Simulation summary

## O4PbU (space group Pbcm), at 300 K
r2SCAN meta-GGA results
median speed (heat carriers along the worst direction): 1.3 km/s
median lifetime (heat carriers along the worst direction): 2.7 ps

## Zr (space group Fm-3m)
r2SCAN meta-GGA results
interband ε2 (0.5 eV): 21
interband ε2 (0.75 eV): 31
interband ε2 (1 eV): 29
interband ε2 (1.25 eV): 29
interband ε2 (1.5 eV): 27
interband ε2 (2 eV): 17

## As2LaPd7 (space group I4/mmm)
r2SCAN meta-GGA results
unscreened plasma energy of free electrons: 3.83 eV
least unscreened plasma energy over polarisations: 3.07 eV
lowest plasmon: 11.92 eV
sunlight absorbed by an opaque piece: 48 %
daylight through a 10 nm film: 25 %
width of hyperbolic range: 0.00 eV

## β-(InxGa1−x)2O3 (x = 0.125)/β-AlInxGa1−xO3 (x = 0.5) heterojunction (substrate: β-In0.25Ga1.75O3(010))
a dielectric-dependent hybrid with spin–orbit coupling results
electron barrier from the first layer into the second: 0.312 eV
calculated first layer's gap: 4.747 eV
calculated second layer's gap: 5.085 eV

## In14GaSn (space group P4/mmm)
r2SCAN meta-GGA results
formation energy: 0.03 eV/atom

## FeN (space group F-43m), at 300 K
r2SCAN meta-GGA results
remark: These force constants put the top of the spectrum at 581 cm⁻¹, where frozen waves give 616, so the fit is doubtful
frequency below which heat is carried in 100 nm grains (50%): 141 cm-1
frequency below which heat is carried in 100 nm grains (90%): 214 cm-1

## Mn2Ni9Zn (space group P4/mmm)
r2SCAN meta-GGA results
unscreened plasma energy of free electrons: 4.95 eV
least unscreened plasma energy over polarisations: 4.59 eV
lowest plasmon: 11.35 eV
plasmonic quality −ε1/ε2 at 633 nm: 0.17
sunlight absorbed by an opaque piece: 35 %
daylight through a 10 nm film: 18 %

## RuIrZn6 (space group Pmm2)
r2SCAN meta-GGA results
mean Bader basin volume (Ru): 17.6 Å³
mean Bader basin volume (Ir): 19.9 Å³
mean Bader basin volume (Zn): 11.8 Å³

## O6YZn2 (space group P-31m)
r2SCAN meta-GGA results
remark: doubtful: the cells may be in different spin or electronic states, so their differences needn't come from the stated change
density of states within about 0.2 eV of the Fermi level: 1.302 states/eV per atom

## Ga2O5Se (space group P-1)
r²SCAN+rVV10 results
volume: 13.4 Å³/atom

## BiCrF6 (space group R-3)
r²SCAN+U results
formation energy: -2.79 eV/atom

## BaPd6Sb4 (space group P-6m2)
r2SCAN meta-GGA results
interband ε2 (0.5 eV): 100
interband ε2 (0.75 eV): 59
interband ε2 (1 eV): 26
interband ε2 (1.25 eV): 26
interband ε2 (1.5 eV): 19
interband ε2 (2 eV): 10

## CdAlAsSe (space group R3m), Al vacancy
r²SCAN+rVV10 with HSE06 band edges results
remark: further charges may be stable
zero phonon line (hole capture at charge -1): 1.01 eV
relaxation energy (hole capture at charge -1): 0.46 eV
emission peak if radiative (hole capture at charge -1): 0.55 eV
emission width at 300 K (hole capture at charge -1): 0.37 eV

## ZnTe (111)B/Bi2Te3 (0001) stack
r²SCAN+rVV10 with HSE06 band edges results
valence offset (film less substrate): 1.05 eV
conduction offset (film less substrate): 2.82 eV

## CoIn3Ti4 (space group P4/mmm)
r2SCAN meta-GGA results
log moment slope with log volume: 3.30
hydrostatic bulk modulus: 107 GPa

## BaIn5Rh2 (space group Immm)
r2SCAN meta-GGA results
remark: metallic, and in good metals electrons carry most of the heat
bulk over shear modulus: 2.32
longitudinal sound speed: 3.49 km/s
transverse sound speed: 1.83 km/s
mean sound speed: 2.04 km/s
Debye temperature: 210 K
minimum lattice thermal conductivity: 0.48 W/(m K)

## Ta (111) on SrMg2Bi2 (0001)
r²SCAN+rVV10 results
remark: this method failed a lab check: work of separation
work of separation: 2.52 J/m²

## C19H14O4 (space group P-1)
r²SCAN+rVV10 results
energy above hull: 253 meV/atom
cohesive energy: 5.30 eV/atom
density: 1.49 g/cm³

## Au5N2Sr12 (space group C2/m)
r2SCAN meta-GGA results
resistivity times mean free path along worst axis: 77.7 ×10⁻¹⁶ Ω m²

## Ba2S6TiZr (space group R-3m), hole transport
r²SCAN with spin–orbit coupling results
remark: The undoped crystal's own electrons and holes change the coefficient by 10 μV/K or more up to 10¹⁸ per cm³ at 300 K, up to 10¹⁹ at 600 K and up to 10²⁰ at 900 K, and the second set's often at heavier doping and lower temperature too. Those values, of which some even have their sign reversed, hang on the gap, and on giving electrons and holes the same relaxation time. r2SCAN usually makes a gap too narrow. HSE06 gives these bands a gap of 0.64 eV
Seebeck coefficient at 600 K (doping 1e+18 per cm³): -61 μV/K
Seebeck coefficient at 600 K (doping 1e+19 per cm³): 132 μV/K
Seebeck coefficient at 600 K (doping 1e+20 per cm³): 233 μV/K
Seebeck coefficient at 600 K (doping 1e+21 per cm³): 122 μV/K

## alpha-quartz SiO2 (space group P3221), C on O's site next to P on Si's site
PBE0 results
transition level above valence band (+1/0): 3.62 eV

## S6Se2V5 (space group C2/m)
r²SCAN with spin–orbit coupling results
spin magnetisation: 0.44 T

## NiP2Si3 (space group P1)
r2SCAN meta-GGA results
interband ε2 (3 eV): 22
interband ε2 (5 eV): 16

## Ni3Sn (space group P63/mmc), -2.4% uniaxial strain along [1-100]
DFT-LDA results
density of states within about 0.2 eV of the Fermi level: 0.599 states/eV per atom